Q: What does r²SCAN give for orthorhombic HfOBr2 (Immm)?
A: The conventional cell volume (8 atoms) is 206.2 Å³.

Task: estimate the LDA result for tetragonal sodium metaborate (I-42d).
Answer: unit cell volume (Z = 4) 131.3 Å³

Q: What does GFN1-xTB (tight binding) give for 2H-germanium carbide?
A: The unit cell volume is 49.71 Å³ and the number of formula units Z is 2.

Task: estimate the r²SCAN+rVV10 result for hexagonal SnTaS2 (P63/mmc).
Answer: conventional cell volume 165.8 Å³ and number of formula units Z 2

Q: What does r²SCAN+rVV10 give for hexagonal K3Ta3O6(BO3)2 (P-62m)?
A: The volume of the unit cell is 260.2 Å³ and the number of formula units Z is 1.

Q: What does r²SCAN give for monoclinic Fe3Pd4 (C2/m)?
A: The unit cell volume is 195.2 Å³ and the number of formula units Z is 2.

Task: estimate the r²SCAN result for tetragonal Sm2Pd2In (P4/mbm).
Answer: unit cell volume (10 atoms) 229.0 Å³

Task: estimate the PBEsol result for orthorhombic Sc2VAsO8 (Amm2).
Answer: unit cell volume 309.5 Å³, number of atoms in the cell 24 and volume per atom 12.90 Å³

Task: estimate the PBEsol result for rhombohedral Ga4PBi3 (R3m).
Answer: unit cell volume (hexagonal axes, Z = 3) 686.6 Å³

Task: estimate the LAK result for A15 V3Pd.
Answer: unit cell volume (8 atoms) 114.0 Å³

Task: estimate the PET-OMat-S (machine-learned potential) result for tetragonal MnGe2 (I4/mmm).
Answer: cell volume V (Z = 2) 83.42 Å³ and volume per atom 13.90 Å³

Task: estimate the r²SCAN result for chalcopyrite AgAlSe2 (I-42d).
Answer: volume of the unit cell (Z = 4) 393.1 Å³

Task: estimate the r²SCAN result for trigonal Ba2Zn6In (P-3m1).
Answer: conventional cell volume 207.3 Å³ and number of atoms in the cell 9

Q: What does r²SCAN give for cubic FePdRhGe (F-43m)?
A: The unit cell volume is 222.6 Å³ and the number of atoms in the cell is 16.

Q: What does HSE06 give for hexagonal CsDyS2 (P63/mmc)?
A: The volume of the conventional unit cell is 232.3 Å³, the number of formula units Z is 2 and the volume per atom is 29.04 Å³.

Q: What does PET-OMat-S (machine-learned potential) give for trigonal Ta2NbN3 (P-3m1)?
A: The unit cell volume is 131.8 Å³, the number of atoms in the cell is 12 and the volume per atom is 10.99 Å³.

Q: What does PBEsol give for tetragonal hafnium oxysulfide (P4/nmm)?
A: The unit cell volume is 78.68 Å³ and the number of atoms in the cell is 6.

Task: estimate the r²SCAN result for rhombohedral Ti4Mn4Al (R-3).
Answer: volume of the unit cell (hexagonal axes) 791.6 Å³ and number of atoms in the cell 54

Q: What does PET-OMAD-S (machine-learned potential) give for tetragonal Li3La (P4/mmm)?
A: The unit cell volume (Z = 1) is 107.5 Å³.

Task: estimate the HSEsol+SOC result for Sc4Ag2PdAl (R-3m).
Answer: cell volume V (hexagonal axes) 454.0 Å³ and number of formula units Z 3

Q: What does r²SCAN give for PbCdSn2S4 (C2/m)?
A: The conventional cell volume (16 atoms) is 392.3 Å³.

Q: What does PBE+D3(BJ) give for rhombohedral YSbI6 (R3)?
A: The unit cell volume (hexagonal axes) is 982.7 Å³ and the number of formula units Z is 3.

Task: estimate the r²SCAN result for trigonal LaGa2Ge2 (P-3m1).
Answer: volume of the unit cell (5 atoms) 114.0 Å³

Q: What does r²SCAN give for CaPdP (P63/mmc)?
A: The cell volume (6 atoms) is 119.4 Å³.